With DFT-PBE, we obtain for ordered Cd0.25Mg0.75S0.25Te0.75 in Pmm2, orthorhombic a unit-cell volume of 252.5 Å³ and a number of atoms in the cell of 8.
Calculations on Ti2Sn in Cmmm, orthorhombic with DFT-r2SCAN yield a cell volume of 219.8 Å³ and a number of formula units Z of 4.
With DFT-r2SCAN, we obtain for CuZnGaSe3 in Cm, monoclinic a cell volume of 265.8 Å³ and a number of formula units Z of 2.
Calculations on Y6Bi3SbSe2 in C2/m, monoclinic with r²SCAN+rVV10 yield a volume of the conventional unit cell of 679.9 Å³, a number of formula units Z of 2 and a volume per atom of 28.33 Å³.
Calculations on Nb4V2C3 in C2/m, monoclinic with DFT-r2SCAN yield a volume of the unit cell (18 atoms) of 236.0 Å³.
Calculations on AlB2-type TiB2 with DFT-r2SCAN yield a unit cell volume (3 atoms) of 25.53 Å³.
With DFT-r2SCAN, we obtain for GaZr4Sn3Te2Se2 in P2_1/m, monoclinic a unit-cell volume (Z = 2) of 540.5 Å³.
With DFT-r2SCAN, we obtain for A15 Zr3Hg a cell volume of 174.2 Å³ and a number of atoms in the cell of 8.
With r²SCAN+rVV10, we obtain for C7H8N2OS2 in P-1 a unit cell volume (40 atoms) of 424.4 Å³ and a volume per atom of 10.61 Å³.
With rev-vdW-DF2, we obtain for TaSe2H in R3m, rhombohedral a unit-cell volume (hexagonal axes) of 203.6 Å³, a number of atoms in the cell of 12 and a volume per atom of 16.97 Å³.
Calculations on NbRuRhAl in P4mm, tetragonal with DFT-r2SCAN yield a unit cell volume (4 atoms) of 58.16 Å³ and a volume per atom of 14.54 Å³.
With SOGGA11, we obtain for Sn5SSe3Te in I4mm, tetragonal a unit cell volume of 523.7 Å³, a number of formula units Z of 2 and a volume per atom of 26.19 Å³.
Calculations on Mo4CP2 in P-62m, hexagonal with SevenNet-l3i5 (machine-learned potential) yield a unit cell volume of 279.4 Å³ and a number of formula units Z of 3.
Calculations on chalcopyrite CuGaS2 with DFT-HSE06 yield a unit cell volume of 302.2 Å³, a number of atoms in the cell of 16 and a volume per atom of 18.89 Å³.
With DFT-r2SCAN, we obtain for Mn3PtC in P-4m2, tetragonal a cell volume of 62.73 Å³, a number of formula units Z of 1 and a volume per atom of 12.55 Å³.
Calculations on ScIn3C3 in P6_3/mmc, hexagonal with DFT-HSE06 yield a unit cell volume (Z = 2) of 214.4 Å³ and a volume per atom of 15.31 Å³.
With r²SCAN+U+rVV10, we obtain for V2MoCl7 in Cc, monoclinic a volume of the unit cell of 883.2 Å³ and a number of atoms in the cell of 40.
Calculations on C15 LaMg2 with DFT-HSE06 yield a cell volume V of 682.7 Å³ and a number of formula units Z of 8.
Calculations on TiCr3S6 in R3, rhombohedral with DFT-r2SCAN (remark: doubtful) yield a volume of the unit cell (hexagonal axes, 30 atoms) of 522.2 Å³ and a volume per atom of 17.41 Å³.
Calculations on Li2CdGa2O5 in C222, orthorhombic with DFT-HSE06 yield a conventional cell volume of 473.2 Å³ and a number of formula units Z of 4.
Calculations on Ca3AsBrCl2 in P4/mmm, tetragonal with GAM yield a volume of the unit cell of 204.6 Å³ and a number of atoms in the cell of 7.
Calculations on BiHfO3F in P4/nmm, tetragonal with DFT-HSE06 yield a volume of the unit cell (12 atoms) of 150.6 Å³ and a volume per atom of 12.55 Å³.
Calculations on Ba2CN2Cl2 in C2/m with DFT (LDA) yield a cell volume (Z = 2) of 320.3 Å³.
Calculations on Y2CuS in Cmcm with DFT-r2SCAN yield a unit cell volume (Z = 4) of 344.8 Å³.
Calculations on BaCa3S4 in Cmmm, orthorhombic with DFT-HSE06 yield a volume of the conventional unit cell of 409.8 Å³ and a number of formula units Z of 2.
With DFT-HSE06, we obtain for LaV2Si2C in P4/mmm, tetragonal a unit cell volume of 91.09 Å³, a number of atoms in the cell of 6 and a volume per atom of 15.18 Å³.
Calculations on HgZn3S2Te2 in P3m1 with Stillinger-Weber (force field) yield a volume of the conventional unit cell of 201.1 Å³ and a number of formula units Z of 1.
Calculations on Pt with GFN1-xTB (tight binding) yield a cell volume (4 atoms) of 69.23 Å³ and a volume per atom of 17.31 Å³.
With DFT-r2SCAN, we obtain for Ca4Ga3 in P4/mmm, tetragonal a unit-cell volume (7 atoms) of 195.6 Å³.
Calculations on CaCuSbTe3 in P2_1/m, monoclinic with MACE-MPA-0 (machine-learned potential) (remark: doubtful: it relaxed to a cell whose proportions differ from the given one's by over 8%) yield a unit cell volume of 363.5 Å³ and a number of atoms in the cell of 12.
Calculations on half-Heusler ScNiSb in F-43m with DFT-r2SCAN yield a unit cell volume of 225.2 Å³ and a number of atoms in the cell of 12.
With DFT-r2SCAN, we obtain for NaHfZr2N4 in Cmmm, orthorhombic a unit cell volume (Z = 2) of 192.6 Å³.